r2SCAN+rVV10 gives Tl2IF in Pnma an average QTAIM atomic volume of Tl of 29.0 Å³, an average QTAIM atomic volume of I of 45.3 Å³ and an average QTAIM atomic volume of F of 14.5 Å³. r²SCAN predicts that the (11-23) facet of rhombohedral Ti$_3$N (titanium nitride) in R-3c (terminated by a half layer of N over 2 Ti) has a surface relaxation Δz of the outer N atoms (relative to the slab center, outward positive) of -0.78 angstrom. r2SCAN+U+rVV10 predicts that Na2CuMnBr6 in P1 has a m$_e$* of 29.00 m_e. optB88-vdW predicts that monoclinic SnGeO$_3$ in P2$_1$/m has a m$_e$* of 0.45 m_e. r2SCAN+rVV10 gives triclinic C$_7$H$_5$Cl$_2$FN$_2$O$_3$ in P-1 a K$_0$ of 15 GPa. PBEsol gives trigonal LiIrS$_2$ (lithium iridium sulfide) in P-3m1 an ε(0) of 16.2. r²SCAN gives tetragonal Nb$_4$FeNi intermetallic in P4/mcc a 4d orbital population per Nb atom (occupied states) of 4.3, an E$_F$-referenced center of mass of the occupied Nb 4d partial DOS of -2.11 eV, a 3d orbital population per Fe atom (occupied states) of 6.7, an E$_F$-referenced center of mass of the occupied Fe 3d partial DOS of -2.51 eV, a 3d orbital population per Ni atom (occupied states) of 8.7 and an E$_F$-referenced center of mass of the occupied Ni 3d partial DOS of -2.75 eV. r2SCAN+rVV10 predicts that Ba3Al2Te6 in C2/c has a cell volume per atom of 36.9 A^3/atom. r²SCAN gives orthorhombic Y$_5$Rh$_2$Au$_2$ intermetallic in Cmce an ε$_1$ at 633 nm of -3.3 and an ε$_2$ at 633 nm of 18. r2SCAN+U gives Cu2CoO3 in Pmmn (at 300 K) a lattice contribution to the thermal conductivity of 14 W/(m·K), an isotope-pure lattice thermal conductivity (LTC) of 14 W/(m·K), a κ$_{lat}$ (grain size 100 nm) of 8.2 W/(m·K), a phonon thermal diffusivity of 4.3 mm²/s, a constant-volume volumetric heat capacity ρc_v of 3.34 MJ/(m³ K) and an anharmonic linewidth/frequency (heat-capacity-weighted, %) of 1.7. r2SCAN with spin–orbit coupling predicts that conduction-band electrons in orthorhombic SrGa$_2$B$_2$O$_7$ in Cmcm has a Seebeck coefficient α for a doping density of 1e+18/cm³ at 600 K of -476 uV/K, a Seebeck coefficient α for a doping density of 1e+19/cm³ at 600 K of -281 uV/K and a Seebeck coefficient α for a doping density of 1e+20/cm³ at 600 K of -112 uV/K. r²SCAN predicts that monoclinic YbBeF$_4$ (ytterbium beryllium fluoride) in P2$_1$/c has a formation energy of -3.79 eV atom⁻¹. r²SCAN predicts that the (211) facet of orthorhombic ZrVMo intermetallic in Imma has a workfunction of 3.78 eV. r²SCAN predicts that orthorhombic Pt$_3$Si$_2$ (platinum silicide) in Cmcm has a modulus of rigidity of 65.7 GPa, an elastic modulus of 179 GPa, a Poisson coefficient of 0.36, a crystal density of 14.2 g/cm^3, an inverse volume compressibility of 211 GPa and an elastic anisotropy index Aᵁ of 0.41. r²SCAN predicts that cubic trimagnesium dinitride in Ia-3 has a mean Mg on-site force constant of 179 N/m and a mean N on-site force constant of 203 N/m. r²SCAN predicts that orthorhombic ScNiH$_4$ (scandium nickel hydride) in Cmc2$_1$ has a cell volume per atom of 7.1 A^3/atom.